First-principles data

HSE gives monoclinic Mo4Bi2LiRbO16 [C2/c, monoclinic] a calculated energy gap of 3.96 eV.
GGA-PBEsol gives cubic Ir2Bi2O7 [Fd-3m, cubic] (uniaxially strained by -1.6% along [111]) a N(E) within ~0.4 eV of EF of 0.337 states/eV per atom, a strain energy Es of 2.425 meV per atom and an applied uniaxial stress (σ > 0 for tension) of -3.861 GPa.